Computed values

Compound; Symmetry; Method; Result
PbW4O12; Im-3m, No. 229; r2SCAN meta-GGA; "unit cell volume 456.3 Å³; number of formula units Z 2"
Li2BiNbO6; R3, No. 146; PET-MAD-S 1.6 (machine-learned potential); "unit-cell volume (hexagonal axes) 329.5 Å³; number of formula units Z 3"